DFT results

1. orthorhombic CoAgCu$_{3}$ (Imm2): EAM (force field) (remark: doubtful: it relaxed to a cell whose proportions differ from the given one's by over 8%) unit cell volume 130.9 Å³, number of formula units Z 2
2. monoclinic aluminum niobate (C2/c): PET-OMAD-S (machine-learned potential) unit cell volume 226.2 Å³, number of atoms in the cell 24